Within r²SCAN+U+rVV10, Cr$_{3}$(PO$_{4}$)$_{4}$ in Cccm, No. 66 is found to have a minimum P–O interatomic distance of 1.48 angstrom and a minimum Cr–O interatomic distance of 1.80 angstrom.